Simulation summary

* Ca2In3Sn3 (Pmmm): r2SCAN total magnetic moment 0.00 μB/formula unit
* rubidium gold silicide Rb3AuSi4 (Pmmn, no. 59): r2SCAN magnetic moment 0.00 μB per formula unit
* MnOsO4 (Cmmm): r2SCAN magnetic moment 1.34 μB/formula unit
* silver bromide AgBr9 (C2, no. 5): r2SCAN+rVV10 net moment per formula unit 0.00 μB
* strontium calcium hafnium oxide SrCaHf2O6 (Pmc21, no. 26): r2SCAN+rVV10 total spin moment 0.00 μB/formula unit
* silver copper selenide AgCu2Se2 (P-421m, no. 113): r2SCAN magnetic moment per formula unit 0.00 μB
* sodium cerium yttrium selenide Na2CeYSe4 (C2/m, no. 12): HSEsol (remark: another spin order may be lower) net moment 1.00 μB/formula unit
* LaNiO6Cl (P312): PBEsol (remark: not the ground state) magnetic moment 2.00 μB per formula unit
* YO (R-3m): PBE magnetic moment 0.00 μB per formula unit
* Co2NiGa4 intermetallic (I4/mmm, no. 139): r2SCAN total magnetic moment per formula unit 0.00 μB
* Ir5Rh4Co (P4/mmm): PBEsol (remark: other calculations of this phase find no net moment) net magnetic moment 1.37 μB/formula unit
* BaSrHf2Pd4 intermetallic (P4/mmm, no. 123): PBEsol magnetic moment per formula unit 0.00 μB
* MoFe5Pt6 intermetallic (Immm, no. 71): r2SCAN magnetic moment 15.83 μB per formula unit
* CsRbAu2 intermetallic (Cmcm, no. 63): PBE total spin moment 0.00 μB per formula unit
* Pd14CuAg intermetallic (Amm2, no. 38): r2SCAN magnetic moment 4.75 μB per formula unit
* strontium iron oxide Sr3Fe2O7 (I4/mmm, no. 139): r2SCAN+U net magnetic moment 8.00 μB/formula unit
* iridium indium silicide Ir3In3Si4 (Im-3m, no. 229): PBE magnetic moment per formula unit 0.00 μB
* Fe6PtNi5 (P4/mmm): PBE (remark: another spin order may be lower) total magnetic moment 19.75 μB per formula unit
* Cd2Ge5Se12 (I-4, no. 82): r2SCAN+rVV10 total spin moment 0.00 μB per formula unit
* mercury manganese fluoride HgMnF6 (C2/m, no. 12): SCAN+rVV10 (remark: another spin order may be lower) magnetic moment 3.00 μB/formula unit
* CaLa3 (P4/mmm): r2SCAN net magnetic moment 0.00 μB per formula unit
* lanthanum yttrium manganese oxide LaYMn2O6 (P-3m1, no. 164): r2SCAN (remark: another spin order may be lower) magnetic moment 8.0 μB/formula unit
* Zr2RuIrSn2 intermetallic (P-4m2, no. 115): r2SCAN total magnetic moment 1.31 μB/formula unit
* TaWSn intermetallic (P4/nmm, no. 129): r2SCAN net moment 0.00 μB per formula unit